{"formula": "FeGa3", "sg": "P42/mnm", "case": "Fe 2p, reference: LaFePO, in space group 129", "xc": "r²SCAN", "VBM-referenced binding energy (BE) [eV]": 706.64, "ΔBE [eV]": -0.16, "core-level shift in the initial-state approximation [eV]": -0.41, "BE shift due to core-hole screening [eV]": 0.25}
{"formula": "BaCoOS", "sg": "Cmcm", "case": "Ba 3d5/2", "xc": "HSE", "VBM-referenced binding energy (BE) [eV]": 774.53}
{"formula": "chalcopyrite CuBS2", "case": "Cu 2p3/2", "xc": "HSE", "VBM-referenced binding energy (BE) [eV]": 929.79}
{"formula": "double perovskite Ca3WO6", "case": "Ca 2p3/2", "xc": "HSE", "VBM-referenced binding energy (BE) [eV]": 342.48}
{"formula": "cubic SrTiO3", "sg": "Pm-3m", "case": "Ti 2p, reference: titanium, in space group 194", "xc": "r²SCAN", "VBM-referenced binding energy (BE) [eV]": 455.45, "ΔBE [eV]": 1.65, "core-level shift in the initial-state approximation [eV]": -0.13, "BE shift due to core-hole screening [eV]": 1.79}
{"formula": "paraguanajuatite (Bi2Se3)", "case": "Se 3d, reference: 2H-NbSe2, in space group 194", "xc": "r²SCAN", "VBM-referenced binding energy (BE) [eV]": 53.17, "ΔBE [eV]": 0.07, "core-level shift in the initial-state approximation [eV]": 0.03, "BE shift due to core-hole screening [eV]": 0.04}
{"formula": "Ba3Si2B6O16", "sg": "P-1", "case": "O 1s, reference: IrO2, in space group 136", "xc": "r²SCAN", "VBM-referenced binding energy (BE) [eV]": 529.56, "ΔBE [eV]": -0.44, "core-level shift in the initial-state approximation [eV]": -3.34, "BE shift due to core-hole screening [eV]": 2.91}
{"formula": "1T-TiS2", "case": "S 2p, reference: 2H-TaS2, in space group 194", "xc": "r²SCAN", "VBM-referenced binding energy (BE) [eV]": 160.73, "ΔBE [eV]": -0.08, "core-level shift in the initial-state approximation [eV]": -0.15, "BE shift due to core-hole screening [eV]": 0.07}
{"formula": "2H-BaNiO3", "sg": "P63/mmc", "case": "Ni 2p3/2 core level", "xc": "r2SCAN+U", "VBM-referenced binding energy (BE) [eV]": 857.66}
{"formula": "ScGa7N8", "sg": "Cm", "case": "Sc 2p, reference: scandium, in space group 194", "xc": "r²SCAN", "VBM-referenced binding energy (BE) [eV]": 397.63, "ΔBE [eV]": -0.67, "core-level shift in the initial-state approximation [eV]": -2.81, "BE shift due to core-hole screening [eV]": 2.14}
{"formula": "Zn4SeS3", "sg": "P-43m", "case": "Zn 2p3/2", "xc": "HSE", "VBM-referenced binding energy (BE) [eV]": 1018.02}
{"formula": "chalcopyrite CuAlTe2", "case": "Te 3d, reference: NiTe2, in space group 164", "xc": "r²SCAN", "VBM-referenced binding energy (BE) [eV]": 572.98, "ΔBE [eV]": 0.36, "core-level shift in the initial-state approximation [eV]": -0.69, "BE shift due to core-hole screening [eV]": 1.05}